Computed values

Within DFT (r2SCAN), the (001) surface plane of Fe₂AlGe (P4/mmm) (top layer half a plane of AlGe, then 2 Fe) is found to have a workfunction of 4.29 eV.
Within r2SCAN-L, the (001) surface plane of PtPd₈Sn₂ (Immm) (d_slab = 17.8 Å) (remark: doubtful: it includes the strain energy of another functional's geometry) is found to have an E_surf of 1.31 J/m^2.
AuHfF6 (I4/mmm) was studied in hybrid DFT (HSE06), where its size of the largest magnetic moment inside any gold atomic sphere equals 0.64 μ_B.
Within r2SCAN+rVV10 with HSE06 band edges, Ni on In's site in AgInTe2 (I-42d) is found to have a luminescence band width at room temperature for capture of an electron by the defect with charge 0 of 0.20 eV.